{"formula": "SrNiSeO6", "sg": "P312", "xc": "HSE06+BSE", "energy of the lowest bright exciton [eV]": 2.228}
{"formula": "hexagonal perovskite BaNiO3", "case": "-1% biaxial strain in the (11-20) plane", "xc": "HSE06+BSE", "energy of the lowest bright exciton [eV]": 2.840}
{"formula": "CsRbNiH4", "sg": "I-4m2", "case": "on the lattice of CsRbPdH4", "xc": "HSE06+BSE", "energy of the lowest bright exciton [eV]": 1.423}
{"formula": "PtSeSO8", "sg": "Cm", "case": "-1.6% biaxial strain in the (010) plane", "xc": "HSE06+BSE", "energy of the lowest bright exciton [eV]": 2.856}